Calculated properties

Compound	Space group	Functional	Excited-electron lifetime at 2 eV from one-shot GW [fs]	G₀W₀ IMFP for 2 eV electrons [nm]	G₀W₀ IMFP for 5 eV electrons [nm]	G0W0 quasiparticle lifetime of holes 2 eV below the Fermi level [fs]	Hole λ_inel (2 eV, G₀W₀) [nm]
YRu2Al10	Cmcm	G0W0 from r²SCAN	12.8	4.0	0.9	9.4	2.32